When Zn3RhLa4 in P4/mmm is calculated with r²SCAN, the cell volume V (Z = 1) is 204.7 Å³. We ran r²SCAN on AgCu3Si2Se6 in P1 and found that its volume of the unit cell is 260.1 Å³ and its number of formula units Z is 1. We ran SevenNet-l3i5 (machine-learned potential) on GaNi3C in Pm-3m and found that its cell volume V (Z = 1) is 53.71 Å³. We ran r²SCAN on Be2TeO in Cmmm and found that its volume of the unit cell is 230.4 Å³ and its number of atoms in the cell is 16.